Calculated properties

At the r2SCAN level, the Ca-Rh-Zn compound CaRh2Zn4 in #136 shows a main component Vzz of the EFG tensor at Zn of 4.98 ×10²¹ V/m², an EFG asymmetry parameter η at the Zn site of 0.37, a Zn quadrupolar coupling constant CQ (absolute value) of 14.7 MHz and a maximum zinc nuclear quadrupole resonance (NQR) frequency of 4.29 MHz.
At the r2SCAN+rVV10 level, ThCs2I2Br4 in #139 shows a DOS effective mass md* of the conduction band of 16 mₑ, an effective density of states for electrons at T = 300 K of 1.7e+21 per cm³, a spacing of the two lowest CBs of 0.06 eV, an effective mass of holes of 1.5 mₑ, a valence band DOS mass of 3.2 mₑ and an effective valence band density of states (300 K) of 1.4e+20 per cm³.
According to HSE06, gadolinium tungstate (Gd2W3O12) in #230 has a calculated lowest direct bandgap of 6.24 eV.
At the r2SCAN level, Sc6AgAu5 in Cmmm shows a 3d-projected electron count per Sc site in the occupied bands of 1.9, an EF-referenced center of mass of the occupied Sc 3d partial DOS of -2.34 eV, a 4d-projected electron count per Ag site in the occupied bands of 9.7, an EF-referenced center of mass of the occupied Ag 4d partial DOS of -5.34 eV, a 5d-projected electron count per Au site in the occupied bands of 9.6 and an EF-referenced center of mass of the occupied Au 5d partial DOS of -5.23 eV.
At the PBEsol level, AlIn3P2Sb2 in #35 shows a compression modulus of 55 GPa.
According to r2SCAN+rVV10 with HSE06 band edges, Ni on Al's site in Al2SbAs in I-42d (in the growth that favours it most) has a defect formation energy at mid-gap of 2.08 eV.
At the r2SCAN+rVV10 level, fcc Al (111) on a fcc Pd (111) substrate, fit 2 shows a work of interfacial separation of 4.46 J m-2, a shortest nearest-neighbour distance across the interface of 2.32 Å and a contact potential difference (CPD) of -1.29 eV.
According to r2SCAN, manganese scandium chromium selenide (MnScCr2Se6) in #146 has a 3d-projected electron count per Mn site in the occupied bands of 5.3, an EF-referenced center of mass of the occupied Mn 3d partial DOS of -3.51 eV, a 3d-projected electron count per Sc site in the occupied bands of 1.7, a 3d-projected electron count per Cr site in the occupied bands of 4.7, an EF-referenced center of mass of the occupied Cr 3d partial DOS of -2.50 eV and a 4p-projected electron count per Se site in the occupied bands of 4.7.
According to rVV10, P2Sb2S3 in #166 has a ρ of 4.289 g/cm3, a nearest-neighbor distance averaged over all atoms of 2.671 Å, a cell length a of 3.481 Å, a lattice parameter c of 44.45 Å and a mean bond length between the P site and its 6 nearest neighbours of 2.508 Å.
At the r2SCAN level, barium niobium ruthenium arsenide (BaNbRuAs2) in #119 shows a 4s-projected electron count per As site in the occupied bands of 1.6, an EF-referenced center of mass of the occupied As 4s partial DOS of -11.57 eV, a 4p-projected electron count per As site in the occupied bands of 3.9 and an EF-referenced center of mass of the occupied As 4p partial DOS of -3.72 eV.
At the r2SCAN+rVV10 level, PtRu2N10H30Cl10 in #12 shows a ρ of 2.67 g/cm3.
According to r2SCAN, ThCr2Si2-type BaRu2As2 in I4/mmm has a mean atoms-in-molecules (AIM) basin volume for Ba of 26.5 Å3, a mean atoms-in-molecules (AIM) basin volume for Ru of 18.5 Å3 and a mean atoms-in-molecules (AIM) basin volume for As of 22.0 Å3.
According to r2SCAN, the Zr-Mn compound ZrMn12 in #5 has a maximum spin moment within an atomic sphere of 3.71 Bohr magnetons, a mean spin splitting ⟨ΔEs⟩ of the filled bands (topmost 1 eV) of 0.058 eV, an average spin splitting within 1 eV above the conduction band minimum of 0.034 eV and a largest transport spin polarization of 8 %.
According to r2SCAN, the V-Mn-Fe compound V3Mn2Fe in #65 has a modulus of rigidity of 90 GPa and a Young's modulus of elasticity of 208 GPa.
At the r2SCAN level, Ba4Ga6O12S in I-43m shows an ωLO,max of 773 1/cm.
According to PBEsol, magnesium lutetium oxide (MgLu3O) in #221 (+2% biaxial strain in the (111) plane) has a D(E) averaged from about 0.2 eV below to about 0.2 eV above EF of 0.546 states/eV per atom, a strain energy per atom of 8.477 meV atom⁻¹ and a mean in-plane normal stress in the tension-positive convention of 3.321 GPa.